## anatase (TiO₂), (V_O + Y_Ti) complex
DFT-HSE06 results
remark: Y_Ti–v_O(+1) is lower with its parts further apart
binding energy (Fermi energy at mid-gap, energy released on pairing): 0.12 eV
binding energy (Fermi energy at the conduction band edge, energy released on pairing): 0.12 eV
binding energy (neutral defects, energy released on pairing): 2.82 eV

## rutile SnO2 (P42/mnm), Al on Sn's site next to Zn on Sn's site
PBE0 results
binding energy (Al_Sn⁻¹ + Zn_Sn⁻¹ -> (Al_Sn–Zn_Sn)⁻², energy released on pairing): 0.23 eV
binding energy (Al_Sn⁻¹ + Zn_Sn⁻² -> (Al_Sn–Zn_Sn)⁻³, energy released on pairing): -0.71 eV

## cubic Sc₂O₃, (Mg_Sc + Al_Sc) complex
DFT-HSE06 results
binding energy (Al_Sc⁰ + Mg_Sc⁰ -> (Al_Sc–Mg_Sc)⁰, energy released on pairing): 0.17 eV
binding energy (Al_Sc⁰ + Mg_Sc⁻¹ -> (Al_Sc–Mg_Sc)⁻¹, energy released on pairing): -0.08 eV

## 2H-MoS₂, (Se_S + N_S) complex
DFT-r2SCAN results
binding energy (N_S⁰ + Se_S⁰ -> (N_S–Se_S)⁰, energy released on pairing): 0.03 eV

## calcium fluoride CaF₂ (Fm3̄m, cubic), (Hᵢ + Y_Ca) complex
DFT-HSE06 results
remark: Y_Ca–H_i(+2) is lower with its parts further apart
binding energy (Fermi level at the host's own trapped hole's level, energy released on pairing): -0.60 eV
binding energy (Fermi energy at mid-gap, energy released on pairing): -0.60 eV

## m-ZrO₂, (Ti_Zr + C_O) complex
DFT-HSE06 results
binding energy (Fermi energy at mid-gap, energy released on pairing): 1.20 eV
binding energy (neutral defects, energy released on pairing): 0.96 eV

## α-Al₂O₃, (Zr_Al + C_Al) complex
PBE0 results
remark: C_Al–Zr_Al(0) has rearranged away from the named sites
binding energy (C_Al⁻¹ + Zr_Al⁺¹ -> (C_Al–Zr_Al)⁰, energy released on pairing): 2.03 eV

## low quartz (SiO₂), (V_Si + As_Si) complex
DFT-HSE06 results
remark: As_Si–v_Si(-5) can rearrange into a lower defect; the host may rearrange around As_Si–v_Si(-5); As_Si–v_Si(-5) may not be converged; v_Si(-4) may not be converged
binding energy (Fermi energy at the conduction band edge, energy released on pairing): -0.90 eV

## alpha-SnO (P4/nmm, tetragonal), (V_Sn + V_Sn) complex
DFT-HSE06 results
remark: v_Sn–v_Sn(-4) may not be converged
binding energy (Fermi energy at the conduction band edge, energy released on pairing): -0.45 eV

## beta-Ga2O3 (C2/m), Ca on Ga's site next to F on O's site
DFT-HSE06 results
binding energy (Ca_Ga⁰ + F_O⁺¹ -> (Ca_Ga–F_O)⁺¹, energy released on pairing): 0.53 eV
binding energy (Ca_Ga⁻¹ + F_O⁺¹ -> (Ca_Ga–F_O)⁰, energy released on pairing): 0.85 eV

## zinc-blende InP (F-43m), N on P's site next to Zn on In's site
DFT-r2SCAN results
binding energy (N_P⁰ + Zn_In⁻¹ -> (N_P–Zn_In)⁻¹, energy released on pairing): -0.12 eV

## monoclinic HfO2 (P21/c), Al on Hf's site next to Si on Hf's site
DFT-HSE06 results
remark: the host may rearrange around Al_Hf–Si_Hf(+2); the host may rearrange around Al_Hf(+1)
binding energy (Al_Hf⁺¹ + Si_Hf⁺¹ -> (Al_Hf–Si_Hf)⁺², energy released on pairing): 0.71 eV

## 4H-SiC, (Oᵢ + Al_Si) complex
DFT-HSE06 results
binding energy (Al_Si⁰ + Oᵢ⁺¹ -> (Al_Si–Oᵢ)⁺¹, energy released on pairing): 1.40 eV
binding energy (Al_Si⁻¹ + Oᵢ⁺¹ -> (Al_Si–Oᵢ)⁰, energy released on pairing): 1.25 eV
binding energy (Al_Si⁻¹ + Oᵢ⁰ -> (Al_Si–Oᵢ)⁻¹, energy released on pairing): 0.19 eV
binding energy (Al_Si⁻¹ + Oᵢ⁻² -> (Al_Si–Oᵢ)⁻³, energy released on pairing): -0.69 eV

## β-Si3N4 (P63/m), C on N's site next to Ti on Si's site
DFT-HSE06 results
binding energy (C_N⁺¹ + Ti_Si⁰ -> (C_N–Ti_Si)⁺¹, energy released on pairing): -0.26 eV
binding energy (C_N⁰ + Ti_Si⁰ -> (C_N–Ti_Si)⁰, energy released on pairing): -0.39 eV
binding energy (C_N⁻¹ + Ti_Si⁰ -> (C_N–Ti_Si)⁻¹, energy released on pairing): 0.05 eV
binding energy (C_N⁻¹ + Ti_Si⁻¹ -> (C_N–Ti_Si)⁻², energy released on pairing): -1.17 eV

## wurtzite ZnO, (S_O + Ag_Zn) complex
DFT-HSE06 results
remark: Ag_Zn–S_O(+5) can rearrange into a lower defect; Ag_Zn–S_O(+5) has rearranged away from the named sites; the host may rearrange around Ag_Zn–S_O(+5); Ag_Zn–S_O(+5) may not be converged; the host may rearrange around S_O(+2)
binding energy (Ag_Zn⁺¹ + S_O⁺² + 2 h⁺ -> (Ag_Zn–S_O)⁺⁵, energy released on pairing): 3.82 eV

## sinoite (Si₂N₂O), (P_Si + B_Si) complex
PBE0 results
binding energy (B_Si⁰ + P_Si⁺¹ -> (B_Si–P_Si)⁺¹, energy released on pairing): 0.24 eV
binding energy (B_Si⁻¹ + P_Si⁺¹ -> (B_Si–P_Si)⁰, energy released on pairing): 1.07 eV
binding energy (B_Si⁻¹ + P_Si⁻¹ -> (B_Si–P_Si)⁻², energy released on pairing): -0.13 eV

## bixbyite In₂O₃, (Mg_In + F_O) complex
DFT-r2SCAN results
binding energy (F_O⁺¹ + Mg_In⁻¹ -> (F_O–Mg_In)⁰, energy released on pairing): 0.68 eV

## wurtzite GaN (P63mc), P on N's site next to a vacancy of N
DFT-r2SCAN results
binding energy (P_N⁰ + V_N⁺³ -> (P_N–V_N)⁺³, energy released on pairing): 0.31 eV
binding energy (P_N⁰ + V_N⁺¹ -> (P_N–V_N)⁺¹, energy released on pairing): 0.30 eV
binding energy (P_N⁰ + V_N⁰ -> (P_N–V_N)⁰, energy released on pairing): 0.66 eV
binding energy (P_N⁰ + V_N⁻¹ -> (P_N–V_N)⁻¹, energy released on pairing): 1.00 eV

## zincblende GaAs (F4̄3m, cubic), (C_As + C_As) complex
DFT-r2SCAN results
binding energy (C_As⁻¹ + C_As⁻¹ -> (C_As–C_As)⁻², energy released on pairing): -0.47 eV

## hafnium zirconium oxide HfZrO₄ (Pc, monoclinic), (Si_Hf + La_Hf) complex, chemically ordered alloy
DFT-HSE06 results
remark: some electrons of La_Hf–Si_Hf(-3) may be the host's own; some electrons of Si_Hf(-2) may be the host's own
binding energy (Fermi energy at the conduction band edge, energy released on pairing): -0.02 eV

## diamond-cubic Ge (Fd-3m), C on Ge's site next to interstitial O
DFT-r2SCAN results
binding energy (C_Ge⁰ + Oᵢ⁰ -> (C_Ge–Oᵢ)⁰, energy released on pairing): 0.51 eV

## CuAu-I ordered InGaAs₂, (Zn_Ga + Be_Ga) complex, chemically ordered alloy
DFT-r2SCAN results
binding energy (Be_Ga⁻¹ + Zn_Ga⁻¹ -> (Be_Ga–Zn_Ga)⁻², energy released on pairing): -0.26 eV

## hafnon (HfSiO₄), (V_O + Si_Hf) complex
DFT-HSE06 results
remark: the host may rearrange around Si_Hf(+2)
binding energy (Fermi energy at the valence band edge, energy released on pairing): 0.31 eV

## zincblende SiGe, (Fᵢ + P_Ge) complex, chemically ordered alloy
DFT-HSE06 results
remark: F_i can rearrange into a lower defect
binding energy (P_Ge⁺¹ + Fᵢ⁻¹ -> (P_Ge–Fᵢ)⁰, energy released on pairing): 0.61 eV